Computed values

According to Eliashberg theory (on r2SCAN's linear response, with PBEsol's spin-orbit correction), Pd₂Te₃ [P6₃/mmc] (spin-orbit: if heavy) has a clean-limit coherence length (r2SCAN, with any SOC correction) of 174 nm, a spread of the SC gap Δ(k) over the FS (r2SCAN, incl. any SOC correction) of 43 % and a λep⟨(ħω)²⟩ in r²SCAN, including any correction for spin–orbit coupling of 82 meV². According to Eliashberg theory (on r2SCAN's linear response, with PBEsol's spin-orbit correction), Hf₃ON₃ [I-43m] (spin-orbit: if heavy) has a clean-limit coherence length (r2SCAN, with any SOC correction) of 7 nm, a spread of the SC gap Δ(k) over the FS (r2SCAN, incl. any SOC correction) of 27 % and a λep⟨(ħω)²⟩ in r²SCAN, including any correction for spin–orbit coupling of 1586 meV². According to Eliashberg theory (on r2SCAN's linear response, with PBEsol's spin-orbit correction), MoPt₄ [Immm] (spin-orbit: if heavy) has a clean-limit coherence length (r2SCAN, with any SOC correction) of 385 nm and a λep⟨(ħω)²⟩ in r²SCAN, including any correction for spin–orbit coupling of 120 meV².